Computed values

Mo₃MnGa₂C₂ (P3m1, #156) by DFT (PBEsol) → unit-cell volume (8 atoms) 99.51 Å³, volume per atom 12.44 Å³
Ga4InP4As (R3m) by DFT (PBEsol) → unit-cell volume (hexagonal axes, 30 atoms) 648.7 Å³, volume per atom 21.62 Å³
GaAlNP (P3m1, #156) by r2SCAN-L → unit-cell volume (Z = 2) 121.7 Å³, volume per atom 15.21 Å³
Hg₃Zn₃Se₄Te₂ (Cm, #8) by r2SCAN meta-GGA → unit-cell volume (Z = 2) 672.4 Å³
Pr₂Ni₁₂As₇ (P6̄, #174) by r2SCAN meta-GGA → unit-cell volume (Z = 1) 293.4 Å³
Sr₂NbZrO₆ (P4/mmm, #123) by AM05 → unit-cell volume (Z = 1) 136.3 Å³
zincblende ZnS (F4̄3m, #216) by Stillinger-Weber (force field) → unit-cell volume (8 atoms) 158.0 Å³, volume per atom 19.75 Å³
DySbTe (P4/nmm, #129) by DFT (PBE) → unit-cell volume 169.6 Å³, number of formula units Z 2